Computed values

DFT (r2SCAN) predicts that MnFePt2 (space group P4/mmm) has an average Bader volume of Mn of 10.2 Å3, an average Bader volume of Fe of 10.1 Å3 and an average Bader volume of Pt of 18.4 Å3. DFT (r2SCAN) gives Ti5GaTe2 (space group I4/mcm) an average Bader volume of Ti of 12.7 Å3, an average Bader volume of Ga of 20.5 Å3 and an average Bader volume of Te of 28.2 Å3. DFT (r2SCAN) gives Y2CuAu3Al4 (space group P-4m2) an average Bader volume of Y of 16.3 Å3, an average Bader volume of Cu of 19.9 Å3, an average Bader volume of Au of 33.8 Å3 and an average Bader volume of Al of 8.8 Å3. DFT (r2SCAN) predicts that Rb2LiIrH6 (space group P-3m1) has an average Bader volume of Rb of 29.7 Å3, an average Bader volume of Li of 3.5 Å3, an average Bader volume of Ir of 20.6 Å3 and an average Bader volume of H of 11.4 Å3. r2SCAN+rVV10 gives BaZrCl6 (space group C2/c) an average Bader volume of Ba of 26.0 Å3, an average Bader volume of Zr of 11.5 Å3 and an average Bader volume of Cl of 31.7 Å3. DFT (r2SCAN) gives SrIn4Ga (space group Cmcm) an average Bader volume of Sr of 21.1 Å3, an average Bader volume of In of 29.0 Å3 and an average Bader volume of Ga of 23.2 Å3. r2SCAN+rVV10 predicts that AlTe (space group P-3m1) has an average Bader volume of Al of 11.4 Å3 and an average Bader volume of Te of 48.0 Å3. DFT (r2SCAN) gives ScRhSn2 (space group Cmcm) an average Bader volume of Sc of 12.7 Å3, an average Bader volume of Rh of 21.9 Å3 and an average Bader volume of Sn of 23.4 Å3. DFT (r2SCAN) gives MoRuSi (space group Pnma) an average Bader volume of Mo of 14.3 Å3, an average Bader volume of Ru of 16.3 Å3 and an average Bader volume of Si of 11.2 Å3. r2SCAN+rVV10 gives Ba2ThMg2Bi4 (space group C2/m) an average Bader volume of Ba of 30.8 Å3, an average Bader volume of Th of 26.4 Å3, an average Bader volume of Mg of 8.1 Å3 and an average Bader volume of Bi of 52.8 Å3. DFT (r2SCAN) gives Sc2Au3Ga5 (space group Cmc21) an average Bader volume of Sc of 11.9 Å3, an average Bader volume of Au of 25.0 Å3 and an average Bader volume of Ga of 15.9 Å3. r2SCAN+rVV10 predicts that InSnICl2 (space group P1) has an average Bader volume of In of 32.8 Å3, an average Bader volume of Sn of 24.9 Å3, an average Bader volume of I of 48.4 Å3 and an average Bader volume of Cl of 30.8 Å3. DFT (r2SCAN) predicts that NaCeO(AsO4) (space group C2/c) has an average Bader volume of Na of 9.8 Å3, an average Bader volume of Ce of 16.0 Å3, an average Bader volume of As of 7.9 Å3 and an average Bader volume of O of 17.7 Å3. DFT (r2SCAN) gives LaMgPd (space group Pmma) an average Bader volume of La of 25.3 Å3, an average Bader volume of Mg of 12.6 Å3 and an average Bader volume of Pd of 35.4 Å3. DFT (r2SCAN) predicts that Li7Nb8O24 (space group P1) has an average Bader volume of Li of 3.1 Å3, an average Bader volume of Nb of 9.1 Å3 and an average Bader volume of O of 13.8 Å3. r2SCAN+rVV10 gives C10H20Cl2N4Pd (space group P21/c) an average Bader volume of N of 11.8 Å3, an average Bader volume of H of 6.3 Å3, an average Bader volume of Pd of 18.2 Å3, an average Bader volume of C of 8.1 Å3 and an average Bader volume of Cl of 29.9 Å3. DFT (r2SCAN) gives AgIn (space group Pmmn) an average Bader volume of Ag of 20.2 Å3 and an average Bader volume of In of 20.9 Å3. r2SCAN+rVV10 gives PbGe3Se4 (space group Pm) an average Bader volume of Pb of 24.5 Å3, an average Bader volume of Ge of 20.2 Å3 and an average Bader volume of Se of 28.2 Å3. r2SCAN+rVV10 gives Pt2IrTe6 (space group P-31m) an average Bader volume of Pt of 21.1 Å3, an average Bader volume of Ir of 20.3 Å3 and an average Bader volume of Te of 26.6 Å3. r2SCAN+U gives CsRbPuBr6 (space group Cc) an average Bader volume of Cs of 39.6 Å3, an average Bader volume of Rb of 32.2 Å3, an average Bader volume of Pu of 19.0 Å3 and an average Bader volume of Br of 41.3 Å3. r2SCAN+rVV10 gives BaSrCa2Cl8 (space group P2/m) an average Bader volume of Ba of 27.1 Å3, an average Bader volume of Sr of 18.8 Å3, an average Bader volume of Ca of 13.6 Å3 and an average Bader volume of Cl of 36.1 Å3. DFT (r2SCAN) gives Ta3Nb2W (space group Imma) an average Bader volume of Ta of 17.3 Å3, an average Bader volume of Nb of 16.8 Å3 and an average Bader volume of W of 20.2 Å3. r2SCAN+rVV10 gives AsTe2 (space group P21) an average Bader volume of As of 23.2 Å3 and an average Bader volume of Te of 34.9 Å3. r2SCAN+rVV10 gives (SBr3)(AsF6) (space group P21/c) an average Bader volume of As of 5.0 Å3, an average Bader volume of S of 17.1 Å3, an average Bader volume of Br of 32.4 Å3 and an average Bader volume of F of 14.9 Å3.